DFT results

Crystal, Space group, Case, Theory, Remark, Result
orthorhombic GaAl3N4, No. 31, H interstitial, DD-RSH-CAM, -, ε(+/-) − Ev 3.73 eV; Ec − ε(+/-) 2.00 eV
orthorhombic BiSbS3, No. 62, Bi-site vacancy, HSE06 hybrid DFT, further charges may be stable, ε(3+/+) − Ev 0.45 eV; Ec − ε(3+/+) 1.40 eV; ε(+/3-) − Ev 0.95 eV; Ec − ε(+/3-) 0.91 eV
tetragonal CsLiHgTe2, No. 119, antisite Hg on the Cs sublattice, r2SCAN+rVV10 with HSE06 band edges, further charges may be stable, ε(+/-) − Ev 0.34 eV; Ec − ε(+/-) 1.16 eV
MgO, Fm-3m, Al on Mg's site next to B on Mg's site, r2SCAN meta-GGA, Al_Mg–B_Mg(-1) has rearranged away from the named sites; Al_Mg–B_Mg(-3) can rearrange into a lower defect; Al_Mg–B_Mg(-3) has rearranged away from the named sites; the host may rearrange around Al_Mg–B_Mg(-3); some electrons of Al_Mg–B_Mg(-3) may be the host's own; Al_Mg–B_Mg can rearrange into a lower defect, ε(-/3-) − Ev 5.60 eV
spinel CdSc2Se4, -, antisite Cd on the Sc sublattice, DD-RSH-CAM, -, ε(0/-) − Ev 0.04 eV; Ec − ε(0/-) 1.66 eV
cubic tungsten dinitride, No. 227, substitutional O on the N site, DD-RSH-CAM, further charges may be stable, ε(+/0) − Ev 1.81 eV; Ec − ε(+/0) 0.00 eV
HfZrO4, Pc, "vacancy of Hf next to interstitial H, an ordered alloy", r2SCAN meta-GGA, v_Hf–H_i(-5) may not be converged, ε(3-/5-) − Ev 4.23 eV
monoclinic HfO2, P21/c, C on O's site next to C on O's site, HSE06 hybrid DFT, C_O–C_O(+8) may not be converged; C_O–C_O(+6) may not be converged; the host may rearrange around C_O–C_O(+8); a level of C_O–C_O may be missing, ε(8+/6+) − Ev 0.35 eV; Ec − ε(8+/6+) 5.34 eV